Zn2Ti3O8 (P4332), O vacancy, site 24e at 0.11 0.14 0.39 by r2SCAN with HSE06 band edges (remark: further charges may be stable) → (2+/0) level relative to the valence band maximum 3.46 eV, (2+/0) level's depth below the conduction band minimum 0.95 eV
CuPt-ordered InAs₀.₅P₀.₅ (#160), Mg dopant on an In site, site 3a at 0 0 0.5 by r2SCAN+rVV10 with HSE06 band edges → acceptor ionization energy (0/−) 0.02 eV, (0/−) level's depth below the conduction band minimum 0.81 eV